Simulation summary

S4 Sr1 Y2 (Pnma, #62) (calculated at 300 K) was studied in DFT (r2SCAN), where its phonon frequency below which 50% of the heat is carried equals 51 cm-1 and its phonon frequency below which 90% of the heat is carried equals 134 cm-1. Within r2SCAN+rVV10 shifted to the HSE06 gap, Mn1 Pu1 S3 Tl1 (P21/m, #11) is found to have a calculated offset of the absorption onset above the band gap of 0.40 eV, a lowest photon energy with direct absorption coefficient α_dir ≥ 10 μm⁻¹ of 3.10 eV, a 589 nm absorption coefficient due to k-conserving transitions of 0.00 per μm and an ideal solar cell efficiency for a 0.5 μm thick absorber with direct absorption only of 10.4 %.